Simulation summary

formula  space group  method  remark  result
CoSiZr  Pnma  r2SCAN+rVV10  -  unit cell volume (12 atoms) 174.3 Å³
BaZnGeF6  P21/m  r2SCAN+rVV10  -  unit cell volume (18 atoms) 263.2 Å³
wurtzite MnO  P63mc  PBEsol  not the ground state  unit cell volume (4 atoms) 53.00 Å³; volume per atom 13.25 Å³
AsLuSiZn  P4/nmm  r2SCAN  -  unit cell volume 146.1 Å³; number of formula units Z 2
CaMgYWO6  Cm  HSE06  -  unit cell volume (Z = 2) 248.9 Å³; volume per atom 12.45 Å³
CdLa2Rh3  R-3m  r2SCAN+D3(BJ)-ATM  -  unit cell volume (hexagonal axes) 359.2 Å³; number of formula units Z 3; volume per atom 19.95 Å³
Tl3AsO3  R3m  MACE-MPA-0 (machine-learned potential)  -  unit cell volume (hexagonal axes, Z = 3) 517.0 Å³
BaZnSnAs  I4/mmm  r2SCAN+rVV10  -  unit cell volume 434.6 Å³; number of atoms in the cell 16
L21 AlFe2Nb  -  r2SCAN  -  unit cell volume 202.4 Å³; number of atoms in the cell 16
AuPt3  I4/mmm  AM05  -  unit cell volume (8 atoms) 122.9 Å³
As2Cs2Pd  Cmcm  r2SCAN+rVV10  -  unit cell volume 631.0 Å³; number of atoms in the cell 20
S2Cl2 (disulfur dichloride)  Fdd2  r2SCAN+D4  -  unit cell volume (64 atoms) 1749 Å³